Q: What does DFT-PBEsol give for tetragonal MnIr₃Al₂ (P4/mmm) (remark: not the ground state)?
A: The D_calc is 14.08 g/cm3, the avg. NN distance rNN is 2.582 Å, the a-axis lattice constant is 2.998 Å, the c is 8.996 Å and the average first-shell bond length around the Ir site is 2.733 Å.